At the PBEsol, harmonic level, SrPrCrO4 (space group I4mm) shows a maximum lattice vibrational frequency at the PBEsol level of 777 1/cm, a PBEsol minimum phonon frequency ω_min (negative if imaginary, otherwise set to 0) of 0 1/cm and a PBEsol frequency of the lowest zone-center optical mode (imaginary given as negative) of 109 1/cm.
At the PBEsol, harmonic level, RbAc2CuTeSe3 (space group Cmcm) shows a maximum lattice vibrational frequency at the PBEsol level of 185 1/cm, a PBEsol minimum phonon frequency ω_min (negative if imaginary, otherwise set to 0) of 0 1/cm, a PBEsol frequency of the lowest zone-center optical mode (imaginary given as negative) of 10 1/cm, a mean vibration frequency ⟨ω⟩ of rubidium atoms with the PBEsol functional of 67 1/cm and an average force constant of the Rb atoms from DFT-PBEsol of 24 N/m.